Calculated properties

Formula & Symmetry & System & Method & Remark & Result \\
\hline
WO$_{8}$P$_{2}$ & C2/m & $\mathrm{Nb_{W}}$ center & HSE06 & further charges may be stable & charge-state transition level (+/0) referenced to the VBM 0.66 eV; charge-state transition level (+/0) under the CBM 2.94 eV; charge-state transition level (0/-) referenced to the VBM 1.04 eV; charge-state transition level (0/-) under the CBM 2.56 eV \\
In2Se3 & Cc & Mg on In's site, site 4a at 0 0.08 0 & DD-RSH-CAM & - & charge-state transition level (0/-) referenced to the VBM 0.42 eV; charge-state transition level (0/-) under the CBM 1.40 eV \\
zinc blende GaAs & F$\bar{4}$3m & $\mathrm{Pt_{Ga}}$ center & DD-RSH-CAM & - & charge-state transition level (+/0) referenced to the VBM 0.49 eV; charge-state transition level (+/0) under the CBM 1.04 eV; charge-state transition level (0/-) referenced to the VBM 0.79 eV; charge-state transition level (0/-) under the CBM 0.74 eV; charge-state transition level (-/2-) referenced to the VBM 1.28 eV; charge-state transition level (-/2-) under the CBM 0.24 eV \\
anatase (TiO$_{2}$) & - & $\mathrm{Nb_{Ti}}$–$\mathrm{Y_{Ti}}$ & HSE06 & the host may rearrange around Nb_Ti–Y_Ti(+2) & charge-state transition level (2+/+) referenced to the VBM 0.76 eV; charge-state transition level (2+/+) under the CBM 2.89 eV \\
NdKS$_{2}$ & R$\bar{3}$m & $\mathrm{Mg_{Nd}}$ center & HSE06 & further charges may be stable; 4f levels left out & charge-state transition level (+/-) referenced to the VBM 0.89 eV; charge-state transition level (+/-) under the CBM 2.23 eV \\
Be2Si2As3P & C2 & interstitial H & HSE06 & - & charge-state transition level (+/-) referenced to the VBM 1.00 eV; charge-state transition level (+/-) under the CBM 0.60 eV \\
InCd$_{2}$AgSe$_{4}$ & I$\bar{4}$2m & $\mathrm{V_{In}}$ center & HSE06 & further charges may be stable & charge-state transition level (2+/+) referenced to the VBM 0.26 eV; charge-state transition level (2+/+) under the CBM 0.93 eV; charge-state transition level (+/0) referenced to the VBM 0.53 eV; charge-state transition level (+/0) under the CBM 0.66 eV; charge-state transition level (0/-) referenced to the VBM 0.63 eV; charge-state transition level (0/-) under the CBM 0.57 eV \\
low quartz (SiO$_{2}$) & - & $\mathrm{C_{O}}$–$\mathrm{N_{O}}$ & HSE06 & C_O–N_O(-1) has rearranged away from the named sites; C_O–N_O(-1) may not be converged; C_O–N_O(-3) may not be converged & charge-state transition level (-/3-) referenced to the VBM 6.61 eV; charge-state transition level (-/3-) under the CBM 1.17 eV \\
wurtzite BeTe & - & $\mathrm{Li_{Be}}$ center & r2SCAN with HSE06 band edges & - & charge-state transition level (0/-) referenced to the VBM 0.12 eV; charge-state transition level (0/-) under the CBM 2.80 eV \\
monoclinic HfO$_{2}$ & - & $\mathrm{Ti_{Hf}}$–$\mathrm{N_{i}}$ & r2SCAN & Ti_Hf–N_i can rearrange into a lower defect & charge-state transition level (3+/2+) referenced to the VBM 0.55 eV; charge-state transition level (2+/+) referenced to the VBM 1.08 eV; charge-state transition level (+/-) referenced to the VBM 1.87 eV \\
Bi$_{2}$Ba$_{2}$O$_{5}$ & P2$_{1}$/c & $\mathrm{Pb_{Bi}}$ center & r2SCAN with HSE06 band edges & - & charge-state transition level (+/-) referenced to the VBM 0.96 eV; charge-state transition level (+/-) under the CBM 1.98 eV \\
V$_{2}$SnSrO$_{8}$ & C2/c & $\mathrm{F_{O}}$ center, 8f site, fractional coordinates 0.04, 0.28, 0.09 & r2SCAN with HSE06 band edges & - & charge-state transition level (+/0) referenced to the VBM 3.36 eV; charge-state transition level (+/0) under the CBM 1.50 eV \\
β-SiC & - & $\mathrm{H_{C}}$ center & HSE06 & further charges may be stable & charge-state transition level (3+/+) referenced to the VBM 0.90 eV; charge-state transition level (3+/+) under the CBM 1.33 eV; charge-state transition level (+/0) referenced to the VBM 2.05 eV; charge-state transition level (+/0) under the CBM 0.18 eV \\
chalcopyrite MgSnAs2 & I-42d & Mg vacancy & HSE06 & further charges may be stable & charge-state transition level (2+/+) referenced to the VBM 0.44 eV; charge-state transition level (2+/+) under the CBM 0.86 eV; charge-state transition level (+/0) referenced to the VBM 0.51 eV; charge-state transition level (+/0) under the CBM 0.78 eV; charge-state transition level (0/-) referenced to the VBM 0.57 eV; charge-state transition level (0/-) under the CBM 0.73 eV \\
SnZn$_{2}$SiN$_{4}$ & Pmn2$_{1}$ & $\mathrm{C_{N}}$ center, site 4b, x/a = 0.22, y/b = 0.82, z/c = 0.89 & HSE06 & further charges may be stable & charge-state transition level (0/-) referenced to the VBM 1.09 eV; charge-state transition level (0/-) under the CBM 1.47 eV \\
theta-Al$_{2}$O$_{3}$ & - & $\mathrm{Ga_{Al}}$–$\mathrm{Si_{Al}}$ & PBE0 & - & charge-state transition level (+/-) referenced to the VBM 6.18 eV \\
ordered Mg$_{0.5}$Zn$_{0.5}$Se & P$\bar{4}$m2 & $\mathrm{Fe_{Mg}}$ center & HSE06 & - & charge-state transition level (+/0) referenced to the VBM 0.62 eV; charge-state transition level (+/0) under the CBM 2.32 eV \\
orthorhombic Bi$_{2}$SiO$_{5}$ & Cmc2$_{1}$ & $\mathrm{Cl_{O}}$ center, site 8b, x/a = 0.25, y/b = 0.49, z/c = 0.22 & DD-RSH-CAM & further charges may be stable & charge-state transition level (+/0) referenced to the VBM 4.81 eV; charge-state transition level (+/0) under the CBM 0.11 eV \\
amorphous La–O (40 at.% La and 60 at.% O) & - & $\mathrm{Co_{i}}$ center, avg. over sites & r2SCAN & the same calculation in HSE06 failed its lab check; a learned potential made the glass & charge-state transition level (4+/3+) referenced to the VBM 0.21 eV; charge-state transition level (3+/2+) referenced to the VBM 1.03 eV; charge-state transition level (2+/+) referenced to the VBM 2.28 eV; charge-state transition level (+/0) referenced to the VBM 2.97 eV \\
KTbS2 & R-3m & K vacancy & HSE06 & further charges may be stable; 4f levels left out & charge-state transition level (+/-) referenced to the VBM 0.50 eV; charge-state transition level (+/-) under the CBM 2.70 eV \\
Si-I & - & $\mathrm{Pt_{Si}}$–$\mathrm{Li_{i}}$ & r2SCAN & at or just beyond a band edge in HSE06 & charge-state transition level (2+/+) referenced to the VBM -0.10 eV \\
Ga$_{2}$SiS & I$\bar{4}$2d & $\mathrm{Sn_{Ga}}$ center & HSE06 & further charges may be stable & charge-state transition level (+/-) referenced to the VBM 1.60 eV; charge-state transition level (+/-) under the CBM 0.51 eV \\
NiAgSbS$_{3}$ & P2$_{1}$2$_{1}$2$_{1}$ & $\mathrm{V_{Ag}}$ center & HSE06 & further charges may be stable & charge-state transition level (0/-) referenced to the VBM 0.07 eV; charge-state transition level (0/-) under the CBM 1.66 eV \\
Li$_{2}$HPO$_{3}$·H$_{2}$O & P2$_{1}$/c & $\mathrm{V_{Li}}$ center, 4e Wyckoff site, (x, y, z) = (0.31, 0.16, 0.44) & HSE06 & further charges may be stable & charge-state transition level (0/-) referenced to the VBM 1.05 eV; charge-state transition level (0/-) under the CBM 6.87 eV \\
cubic Y$_{2}$O$_{3}$ & - & $\mathrm{V_{Y}}$ center & HSE06 & the host may rearrange around v_Y(+1) & charge-state transition level (+/0) referenced to the VBM 0.90 eV; charge-state transition level (+/0) under the CBM 4.76 eV \\
CuLiCO$_{3}$ & P2$_{1}$/c & $\mathrm{O_{i}}$ center & DD-RSH-CAM & further charges may be stable & charge-state transition level (-/2-) referenced to the VBM 3.84 eV; charge-state transition level (-/2-) under the CBM 1.69 eV \\
Zn2GeSiP4 & I-4 & As on Si's site & HSE06 & - & charge-state transition level (+/0) referenced to the VBM 1.52 eV; charge-state transition level (+/0) under the CBM 0.37 eV; charge-state transition level (0/-) referenced to the VBM 1.87 eV; charge-state transition level (0/-) under the CBM 0.01 eV \\
ordered Sn$_{0.5}$Ge$_{0.5}$O$_{2}$ & I4$_{1}$md & $\mathrm{Sb_{Ge}}$ center & r2SCAN with HSE06 band edges & further charges may be stable & charge-state transition level (+/0) referenced to the VBM 3.04 eV; charge-state transition level (+/0) under the CBM 0.01 eV \\
kermesite (Sb$_{2}$OS$_{2}$) & P$\bar{1}$ & $\mathrm{S_{O}}$ center, atomic position 2i: 0.07, 0.91, 0.07 & DD-RSH-CAM & further charges may be stable & charge-state transition level (4+/2+) referenced to the VBM 0.86 eV; charge-state transition level (4+/2+) under the CBM 1.31 eV; charge-state transition level (2+/0) referenced to the VBM 1.09 eV; charge-state transition level (2+/0) under the CBM 1.08 eV \\
Ga$_{2}$TeS$_{2}$ & Cc & $\mathrm{Co_{Ga}}$ center, 4a (0, 0.07, 0) & HSE06 & - & charge-state transition level (0/-) referenced to the VBM 0.48 eV; charge-state transition level (0/-) under the CBM 2.05 eV \\
amorphous Al–Mg–O (28.6 at.% Al, 14.3 at.% Mg and 57.1 at.% O) & - & $\mathrm{N_{i}}$ center, avg. over sites & HSE06 & this method failed its lab check; a learned potential made the glass & charge-state transition level (-/3-) referenced to the VBM 3.25 eV; charge-state transition level (-/3-) under the CBM 1.92 eV; charge-state transition level (0/3-) referenced to the VBM 2.99 eV; charge-state transition level (0/3-) under the CBM 2.18 eV \\
beta-Si$_{3}$N$_{4}$ & - & $\mathrm{O_{N}}$–$\mathrm{P_{Si}}$ & HSE06 & some electrons of O_N–P_Si(-4) may be the host's own; O_N–P_Si(-4) may not be converged & charge-state transition level (2-/4-) referenced to the VBM 5.41 eV; charge-state transition level (2-/4-) under the CBM 0.36 eV \\